r2SCAN predicts that hexagonal Co₂Al₅ (space group P6₃/mmc) has an ε″ (interband, 0.5 eV) of 30, an ε″ (interband, 0.75 eV) of 50, an ε″ (interband, 1 eV) of 42, an ε″ (interband, 1.25 eV) of 23, an ε″ (interband, 1.5 eV) of 23 and an ε″ (interband, 2 eV) of 24.
HSE06 predicts that the (10-11) facet of rhombohedral Ba₃Mn₂IrO₉ (space group R-3m) (outermost layer Ba, subsurface O, from the bulk band edges) has a surface electron affinity (EA) of 2.99 eV.
MS-B86bl predicts that a neutral Te-on-Sc antisite (next to 6 Sb) in Sc3Sb2Te (space group P63/mmc) (48-atom cell) has an average DOS within approximately ±0.4 eV of the Fermi level of 0.501 states/eV per atom.
r2SCAN predicts that hexagonal ScCuGe (space group P6₃mc) has an ε″ (interband, 3 eV) of 13 and an ε″ (interband, 5 eV) of 12.
HSE06 gives orthorhombic Y₂CuO₄ (space group Cmce) a theoretical E_gap of 2.83 eV.
r2SCAN+rVV10 predicts that tetragonal CuGe₂Te₄ (space group P-42m) has a σ_abs/V for a small spherical nanoparticle in water at λ = 400–700 nm of 12 μm²/μm³ and a σ_abs/V for a small spherical nanoparticle in water at λ = 700–1350 nm of 5.4 μm²/μm³.
r2SCAN gives CdAl4P4Se (space group R3m) a total magnetic moment per atom of 0.00 μB per atom.
r2SCAN+rVV10 predicts that tetragonal NiCu₂Si (space group I4/mmm) has an average DOS within approximately ±0.2 eV of the Fermi level of 0.344 states/eV per atom and a Fermi-surface average of vF of 6.735 10⁵ m/s.
r2SCAN predicts that monoclinic Bi₅Cu₄S₁₀ (space group C2/m) has a shortest Cu–S distance of 2.28 angstrom and a shortest Bi–S distance of 2.61 angstrom.
a dielectric-dependent hybrid + spin-orbit coupling predicts that the junction between β-Al1.25In0.25Ga0.5O3 and β-(In0.125Ga0.875)2O3, (010) orientation, at the in-plane lattice constant of β-(In0.125Ga0.875)2O3 (remark: this method failed a lab check: barrier for holes) has a VBM of β-Al1.25In0.25Ga0.5O3 relative to β-(In0.125Ga0.875)2O3 of -0.089 eV.
r2SCAN+rVV10 gives amorphous Al60La40 oxide (remark: a learned potential made the glass) an isochoric specific heat capacity from harmonic phonons at 500 K of 0.568 J/(g K) and an isochoric specific heat capacity from harmonic phonons at 600 K of 0.590 J/(g K).
r2SCAN predicts that the (110) facet of monoclinic BaLa₈Ir₄ (space group C2/m) (thickness t = 8.2 Å) has a work function φ of 2.61 eV.
r2SCAN gives hexagonal Zr₄SiC₂S (space group P-6m2) an average Zr Bader charge of 1.74 e, an average Si Bader charge of -1.21 e, an average C Bader charge of -2.18 e and an average S Bader charge of -1.40 e.
r2SCAN predicts that monoclinic Mg₂Mn₃TiS₈ (space group C2/m) has an average Bader volume of Mg of 6.4 Å³, an average Bader volume of Mn of 10.5 Å³, an average Bader volume of Ti of 9.0 Å³ and an average Bader volume of S of 27.8 Å³.
r2SCAN gives a zirconium–oxygen divacancy (Vac_Zr–Vac_O) in monoclinic ZrO₂ (remark: the host may rearrange around v_O–v_Zr(+2); a lower state of v_O–v_Zr(+2) may be missing; the host may rearrange around v_Zr(0); v_Zr can rearrange into a lower defect) an Eb for Vac_O⁺² + Vac_Zr⁰ -> (Vac_O-Vac_Zr)⁺² (positive = bound) of 0.85 eV.
r2SCAN gives CaAg2SbS4 (space group I-4m2) an average Bader volume of Ag of 18.8 Å³, an average Bader volume of Ca of 12.5 Å³, an average Bader volume of Sb of 19.0 Å³ and an average Bader volume of S of 24.7 Å³.
r2SCAN+rVV10 predicts that orthorhombic Ba₂SmInS₅ (space group Cmc2₁) has a hole mass along the b-axis of 0.54 m_0, a mh* along a of 3.1 m_0 and a m*h,∥c of 3.3 m_0.
r2SCAN shifted to the HSE06 gap gives tetragonal Cs₂BaP₄O₁₂ (space group I-4) a no(589 nm) of 1.56 and a nc(589 nm) of 1.58.
HSE06 gives cubic NbFe (space group Pm-3m) a total magnetic moment per atom of 0.65 μB per atom.
r2SCAN gives tetragonal CaLa₄Ga₅ (space group P4/mmm) an ε″ (interband, 3 eV) of 10 and an ε″ (interband, 5 eV) of 5.1.
r2SCAN predicts that tetragonal Sc₂ZrAgO (space group P4/mmm) has a ΔEf of -1.34 eV per atom.
r2SCAN+rVV10 predicts that Co2PtSe6 (space group C2/m) has a ρ × λ (worst axis) of 77.4 ×10⁻¹⁶ Ω m².
r2SCAN gives trigonal Ba₂MgIn₆ (space group P-3m1) an elastic tensor component C11 of 60.2 GPa, an elastic tensor component C12 of 25.1 GPa, an elastic tensor component C13 of 25.1 GPa, an elastic tensor component C33 of 71.6 GPa, an elastic tensor component C44 of 23.3 GPa and an elastic tensor component C14 of 3.3 GPa.
r2SCAN + spin-orbit coupling predicts that cubic TiCoPdGa (space group F-43m) has a magnetic anisotropy energy (MAE) of -0.011 meV per magnetic atom.